## Sc5SiTe4 (#87)
HSE06 results
formation energy: -1.24 eV/atom